Crystal	Symmetry	Theory	Result
O24 P6 Sn3 W1	R3	DFT-r2SCAN	NLO coefficient d_powder 1.93 pm/V; largest second-harmonic generation d coefficient for all-parallel polarisations 2.78 pm/V; Miller coefficient 0.263 pm/V
corderoite (Hg3S2Cl2)	-	DFT-r2SCAN	NLO coefficient d_powder 0.29 pm/V; largest second-harmonic generation d coefficient for all-parallel polarisations 0.39 pm/V; optical index n 2.221; Miller coefficient 0.005 pm/V
P2 Rb3 S8 Sm1	P21	DFT-r2SCAN	NLO coefficient d_powder 0.67 pm/V; largest second-harmonic generation d coefficient for all-parallel polarisations 0.94 pm/V; Miller coefficient 0.025 pm/V